DFT results

P42/mnm MoO2(101) on R-3m Sr3V2O8(0001) | r2SCAN+rVV10 | shortest distance across 2.07 Å | interface dipole 3.05 eV
P63/mmc Nb2AlC(0001) on P-4m2 AlInP2(112) [zincblende (110)] | r2SCAN+rVV10 | shortest distance across 2.47 Å | interface dipole 0.56 eV
tetragonal InGaSb₂(001) [zincblende (100)]/tetragonal HgCdTe₂(001) [zincblende (100)] stack, fit 2 | r2SCAN+rVV10 | shortest distance across 2.76 Å
P-43m Cu3TaSe4(100) on I4mm Pb2ZrTiO6(110) [perovskite (100)] | r2SCAN+rVV10 | shortest distance across 1.87 Å
hexagonal Dy(10-11)/β-Zr₂N₂S(10-10) stack, fit 2 | r2SCAN+rVV10 | shortest distance across 2.20 Å | interface dipole -1.04 eV
orthorhombic CoGe₂(201)/orthorhombic Na₂PtO₂(001) stack | r2SCAN+rVV10 | shortest distance across 1.95 Å | interface dipole 2.05 eV
orthorhombic ZrPtGe(001)/tetragonal Nd₂O₂Te(101) stack | r2SCAN+rVV10 | shortest distance across 2.08 Å | interface dipole 1.86 eV
tetragonal CuAl₂(101)/cubic RbF(100) stack | r2SCAN+rVV10 | shortest distance across 1.80 Å | interface dipole 3.68 eV